DFT results

## Cd4 Se5 Zn1 (No. 160)
r2SCAN meta-GGA results
formation energy: -0.77 eV atom⁻¹

## Sc3Zr3FeTe2 (P-62m)
r2SCAN meta-GGA results
formation energy: -0.61 eV atom⁻¹

## N1 Tl1 Zr3 (No. 63)
r2SCAN meta-GGA results
formation energy: -0.97 eV atom⁻¹

## Cr3 Fe3 P1 Si2 (No. 189)
r2SCAN meta-GGA results
formation energy: -0.26 eV atom⁻¹

## C1 Ca1 Fe2 Sc1 Si2 (No. 8)
r2SCAN meta-GGA results
formation energy: -0.43 eV atom⁻¹

## B1 Pd6 Sc2 (No. 225)
DFT-LDA results
formation energy: -0.84 eV atom⁻¹

## B18 Hg6 O1 Sc12 (No. 157), NM calculation
r2SCAN meta-GGA results
formation energy: -0.81 eV atom⁻¹

## Ag1 Ba1 Mg1 (No. 129)
DFT-LDA results
remark: doubtful: it includes the strain energy of another functional's geometry
formation energy: -0.18 eV atom⁻¹

## Au1 Ca2 Cu3 Sn4 (No. 115)
r2SCAN meta-GGA results
formation energy: -0.35 eV atom⁻¹

## Cu1 O6 Pt1 Ta1 (No. 102)
r2SCAN meta-GGA results
formation energy: -1.53 eV atom⁻¹

## YInSe2 (R3m)
RPA@r2SCAN results
formation energy: -1.50 eV atom⁻¹

## Cd3 Te4 Zn1 (No. 156)
GGA-PBEsol results
formation energy: -0.37 eV atom⁻¹

## Ag1 Cu1 (No. 129)
rev-vdW-DF2 results
formation energy: 0.06 eV atom⁻¹

## Ca2Mg2AsS2Cl (Imm2)
DFT-LDA results
remark: doubtful: it includes the strain energy of another functional's geometry
formation energy: -1.65 eV atom⁻¹

## In2 N1 (No. 186)
r2SCAN+rVV10 results
formation energy: 0.16 eV atom⁻¹

## As1 Cs2 K1 O4 (No. 11)
r2SCAN meta-GGA results
formation energy: -1.87 eV atom⁻¹